| compound | symmetry | method | slope of ln(magnetic moment) vs. ln(volume) | bulk modulus [GPa] |
|---|---|---|---|---|
| LaFeSi2 | Cmcm, #63 | DFT-r2SCAN | 1.40 | 95.6 |